{"compound": "ZrNiAl-type ScRuSi", "method": "DFT (PBEsol)", "ΔH_f [eV atom⁻¹]": -1.0}